Computed values

At the r²SCAN+U level, DyCoO3 in Pnma shows a Dy-projected mean phonon frequency of 142 1/cm, a Co-projected mean phonon frequency of 329 1/cm and an O-projected mean phonon frequency of 472 1/cm.
According to r2SCAN meta-GGA, half-Heusler DyPtBi has a Dy-projected mean phonon frequency of 115 1/cm, a Pt-projected mean phonon frequency of 92 1/cm and a Bi-projected mean phonon frequency of 100 1/cm.
At the r2SCAN meta-GGA level, Ag4Au4In in I4/mmm shows an Ag-projected mean phonon frequency of 103 1/cm, an Au-projected mean phonon frequency of 74 1/cm and an In-projected mean phonon frequency of 102 1/cm.
According to r2SCAN meta-GGA, cobalt triphosphide skutterudite has an average phonon frequency of 336 1/cm, a Debye temperature from the mean phonon frequency of 644 K, a largest phonon band gap of 0 1/cm, a zero-point vibrational energy of 62.4 meV/atom and a constant-volume specific heat (Cv, 298 K) of 0.525 J/(g K).